DFT results

r²SCAN run on CaSi6N8 (Imm2) finished: hole effective mass along a = 0.83 mₑ, b-axis hole mass mh,b = 3.4 mₑ, effective mass of holes in the c direction = 6.0 mₑ
HSE06 run on bixbyite In2O3 (Ia-3), C on O's site next to Zn on In's site (remark: C_O–Zn_In(+5) may not be converged; shallow levels aren't counted) finished: highest stable charge state q_max = 5 e
r²SCAN + spin-orbit coupling run on C9H17NO2 (P-1) finished: bandgap (r2SCAN, SOC included) = 5.42 eV
PBEsol run on PbZnLi2O4 (I-42m) (remark: without LO-TO splitting) finished: highest Γ-point phonon frequency = 545 1/cm